First-principles data

Task: estimate the a fit to the RPA's screening (on r2SCAN's bands) result for LiCaBi (Pnma).
Answer: reciprocal screening length 1.13 Å⁻¹

Q: What does a fit to the RPA's screening (on r2SCAN's bands) give for GaPN2 (Pc)?
A: The reciprocal screening length is 1.37 Å⁻¹.

Q: What does a fit to the RPA's screening (on r2SCAN's bands) give for KAg3S2 (Fd-3m)?
A: The reciprocal screening length is 1.27 Å⁻¹.

Task: estimate the a fit to the RPA's screening (on r2SCAN's bands) result for KLa5Ti5O18 (R3).
Answer: reciprocal screening length 1.45 Å⁻¹

Task: estimate the a fit to the RPA's screening (on r2SCAN's bands) result for CsAuF3 (I4/mmm).
Answer: reciprocal screening length 1.15 Å⁻¹

Task: estimate the a fit to the RPA's screening (on r2SCAN's bands) result for Cs2TlBiF6 (Fm-3m).
Answer: reciprocal screening length 1.23 Å⁻¹

Task: estimate the a fit to the RPA's screening (on r2SCAN's bands) result for CaAg2GeS4 (I222).
Answer: reciprocal screening length 1.28 Å⁻¹

Q: What does a fit to the RPA's screening (on r2SCAN's bands) give for Ba3SnS4 (R3m)?
A: The reciprocal screening length is 1.19 Å⁻¹.

Q: What does a fit to the RPA's screening (on r2SCAN's bands) give for olivine-type Mg2SiS4?
A: The reciprocal screening length is 1.26 Å⁻¹.

Task: estimate the a fit to the RPA's screening (on r2SCAN's bands) result for NaBiP2S6 (Pc).
Answer: reciprocal screening length 1.23 Å⁻¹

Task: estimate the a fit to the RPA's screening (on r2SCAN's bands) result for Ba2(BH4)As (R3m).
Answer: reciprocal screening length 1.15 Å⁻¹